tetragonal Ti4CrCu3 [P4/mmm, tetragonal] was studied in DFT (PBEsol), where its volume equals 13.9 Å³/atom.